DFT results

CaScTaAu2 (I-4m2) by PBEsol -> unit-cell volume (10 atoms) 223.5 Å³, volume per atom 22.35 Å³
MnMoBO₄ (P2₁) by HSE06 -> unit-cell volume (28 atoms) 286.4 Å³
Ni₄GaAs₃ (P6̄m2) by PBEsol -> unit-cell volume (8 atoms) 110.0 Å³, volume per atom 13.75 Å³
NiAlO4 (Pmmm) by PBEsol -> unit-cell volume 107.1 Å³, number of atoms in the cell 12, volume per atom 8.927 Å³
Cd₂GeO₄ (I4/mmm) by vdW-DF-C09 -> unit-cell volume 163.7 Å³, number of formula units Z 2, volume per atom 11.70 Å³
Cr₂Mn₃Ga (P4/mmm) by r²SCAN -> unit-cell volume 86.16 Å³, number of atoms in the cell 6
Nb₂Rh₂B₃ (C2/m) by r²SCAN -> unit-cell volume (Z = 4) 319.5 Å³
Y₁₁NiAl₂₀O₄₈ (F222) by r²SCAN -> unit-cell volume 3434 Å³, number of atoms in the cell 320, volume per atom 10.73 Å³
CrRh₃ (Pm3̄m) by SevenNet-0 (machine-learned potential) -> unit-cell volume (Z = 1) 55.28 Å³, volume per atom 13.82 Å³
RuP (P21/c) by r²SCAN -> unit-cell volume 322.8 Å³, number of atoms in the cell 24
FrLiZnPo₂ (I4̄m2) by PBEsol -> unit-cell volume (Z = 2) 330.5 Å³, volume per atom 33.05 Å³
B₂O₃ (Fmm2) by r²SCAN -> unit-cell volume 205.2 Å³, number of atoms in the cell 20
B2 PdBe (Pm-3m) by r²SCAN -> unit-cell volume 22.24 Å³, number of formula units Z 1
Cd5HgS5Se (P31m) by r²SCAN -> unit-cell volume (Z = 1) 312.6 Å³
CdSnGePAs (P1) by PBEsol -> unit-cell volume 117.7 Å³, number of formula units Z 1, volume per atom 23.55 Å³
BaPbSe₂ (P6₃/mmc) by r²SCAN -> unit-cell volume 263.0 Å³, number of formula units Z 2, volume per atom 32.88 Å³
CdHgZn₂S₄ (P3m1) by PBE -> unit-cell volume (8 atoms) 185.6 Å³
Au₂ZnSnS₄ (I4̄2m) by N12-SX -> unit-cell volume (Z = 2) 360.9 Å³, volume per atom 22.56 Å³
GeSi4 (C2/m) by PBEsol -> unit-cell volume (20 atoms) 410.3 Å³
Ba2CeMoO6 (Fm-3m) by r²SCAN -> unit-cell volume 616.8 Å³, number of atoms in the cell 40
ZrRuZn (P6̄2m) by SCAN+rVV10 -> unit-cell volume (Z = 3) 147.1 Å³
Y₈ON (C2) by PBEsol -> unit-cell volume 554.0 Å³, number of atoms in the cell 20
MnMoO₄ (I4₁/a) by r2SCAN+U+rVV10 -> unit-cell volume 271.0 Å³, number of atoms in the cell 24
Sc2HfTe4 (Cmmm) by r²SCAN -> unit-cell volume 393.4 Å³, number of formula units Z 2, volume per atom 28.10 Å³
La2CF (R-3m) by r²SCAN -> unit-cell volume (hexagonal axes) 235.2 Å³, number of formula units Z 3
CrMnPAs (P3m1) by PET-OMat-S (machine-learned potential) -> unit-cell volume (Z = 1) 57.49 Å³, volume per atom 14.37 Å³
Mg₂SnGeO₆ (R3) by MACE-MPA-0 (machine-learned potential) -> unit-cell volume (hexagonal axes) 324.4 Å³, number of atoms in the cell 30
Y₂ScPd₂ (P4/mbm) by r²SCAN -> unit-cell volume 227.6 Å³, number of formula units Z 2
Mg2InSbO6 (R3) by HSE06 -> unit-cell volume (hexagonal axes) 337.2 Å³, number of atoms in the cell 30
TiSe (Pnma) by PET-OMat-S (machine-learned potential) -> unit-cell volume 140.7 Å³, number of atoms in the cell 8
ScRhGaAl4 (P4/mmm) by r²SCAN -> unit-cell volume 117.2 Å³, number of formula units Z 1
WRu₃Si₂ (P3̄m1) by r²SCAN -> unit-cell volume 80.16 Å³, number of formula units Z 1